According to r2SCAN, the random-alloy phase of Y₀.₇₅Mn₀.₂₅CoGe in Pnma, #62 (remark: One of its two starts of the spins gave no result, and may have been far lower, so its energies are only upper limits) has an average magnitude of the local Mn spin moment (atomic spheres) of 3.99 Bohr magnetons and an average magnitude of the local Co spin moment (atomic spheres) of 1.18 Bohr magnetons.
According to r²SCAN+rVV10, a random alloy of Ge0.633Cr0.367Te in R3m has an average magnitude of the local Ge spin moment (atomic spheres) of 0.06 Bohr magnetons, an average magnitude of the local Cr spin moment (atomic spheres) of 3.80 Bohr magnetons and an average magnitude of the local Te spin moment (atomic spheres) of 0.10 Bohr magnetons.
According to r2SCAN, the random-alloy phase of SrRuAsO₆ in P3̄1m, #162 has an average magnitude of the local Ru spin moment (atomic spheres) of 1.47 Bohr magnetons.
At the r2SCAN level, the random-alloy phase of Rh₀.₂₅₄Ni₀.₇₄₆ in Fm3̄m, #225 shows an average magnitude of the local Ni spin moment (atomic spheres) of 0.90 Bohr magnetons and an average magnitude of the local Rh spin moment (atomic spheres) of 0.82 Bohr magnetons.
According to r2SCAN, the random-alloy phase of Tc₀.₃₆₇Si₀.₆₃₃C in F4̄3m, #216 has an average magnitude of the local Tc spin moment (atomic spheres) of 0.20 Bohr magnetons.
At the r2SCAN level, the random-alloy phase of Ni₃Si₀.₂₅Ga₀.₇₅ in Pm3̄m, #221 shows an average magnitude of the local Ni spin moment (atomic spheres) of 0.33 Bohr magnetons.
At the r²SCAN+U level, a random alloy of W0.25Rh0.75O2 in P42/mnm shows an average magnitude of the local Rh spin moment (atomic spheres) of 0.27 Bohr magnetons, an average magnitude of the local W spin moment (atomic spheres) of 0.27 Bohr magnetons and an average magnitude of the local O spin moment (atomic spheres) of 0.08 Bohr magnetons.
According to r2SCAN, the random-alloy phase of Ga₀.₇₅Co₀.₂₅Pt₃ in Pm3̄m, #221 has an average magnitude of the local Co spin moment (atomic spheres) of 2.39 Bohr magnetons and an average magnitude of the local Pt spin moment (atomic spheres) of 0.09 Bohr magnetons.
According to r2SCAN, the random-alloy phase of VPt₁.₅Al₁.₅ in I4/mmm, #139 has an average magnitude of the local V spin moment (atomic spheres) of 1.82 Bohr magnetons.
At the r2SCAN level, the random-alloy phase of CaPt₀.₇₅Ir₀.₂₅O₃ in Cmcm, #63 shows an average magnitude of the local Ir spin moment (atomic spheres) of 0.41 Bohr magnetons.
According to r²SCAN+U, a random alloy of V0.25Pd0.75F3 in C2/c has an average magnitude of the local Pd spin moment (atomic spheres) of 0.81 Bohr magnetons, an average magnitude of the local V spin moment (atomic spheres) of 0.95 Bohr magnetons and an average magnitude of the local F spin moment (atomic spheres) of 0.06 Bohr magnetons.
According to r²SCAN+rVV10, a random alloy of Zn0.933Cr0.067Te in F-43m has an average magnitude of the local Cr spin moment (atomic spheres) of 3.60 Bohr magnetons.
According to r²SCAN+U, a random alloy of Sr2V0.5Cr0.5O4 in I4/mmm has an average magnitude of the local Cr spin moment (atomic spheres) of 2.18 Bohr magnetons and an average magnitude of the local V spin moment (atomic spheres) of 0.16 Bohr magnetons.